Simulation summary

When gold (space group No. 225) is calculated with DFT (r2SCAN), the energy of formation is 0.00 eV/atom.
When BeCdZn2S4 (space group No. 121) is calculated with B3LYP+SOC, the bulk modulus is 70 GPa.
When YScCu3 (space group No. 63) is calculated with DFT (r2SCAN), the elastic constant (C11) is 97.3 GPa, the elastic constant (C12) is 65.1 GPa, the elastic constant (C13) is 69.1 GPa, the elastic constant (C22) is 134 GPa, the elastic constant (C23) is 93.2 GPa and the elastic constant (C33) is 130 GPa.
We ran DFT (r2SCAN) on La2Pd3GaSi4 (space group No. 115) and found that its shear modulus is 49.5 GPa, its Young's modulus is 130 GPa, its Poisson ratio is 0.32, its density is 7.01 g/cm³, its hydrostatic bulk modulus is 120 GPa and its universal anisotropy index is 0.21.
We ran hybrid DFT (HSE06) on O on N's site next to P on Si's site in beta-Si3N4 (space group P63/m) (remark: shallow levels aren't counted) and found that its highest stable charge is 2 e.
When BiSiSe3 (space group No. 148) (at 600 K) is calculated with r2SCAN+rVV10, the cubic forces at classical thermal displacements percent of harmonic is 24, the four phonon percent of heat carrying phonons scattering is 14 and the tunnelling percent of conductivity is 13.
When WAlZrB glass (atomic ratio W:Al:Zr:B = 68:14:6:12) is calculated with DFT (r2SCAN) (remark: a learned potential made the glass), the density is 14.693 g/cm³, the mean coordination is 12.23, the mean bond length is 2.799 Å and the formation energy is 0.181 eV/atom.
We ran DFT (r2SCAN) on PrRhZn (space group No. 62) and found that its plasma frequency is 2.92 eV, its rms Fermi velocity is 3.76 ×10⁵ m/s, its resistivity times mean free path is 23.6 ×10⁻¹⁶ Ω m², its lowest plasma frequency is 2.22 eV, its highest plasma frequency is 3.68 eV and its resistivity times mean free path along best axis is 14.9 ×10⁻¹⁶ Ω m².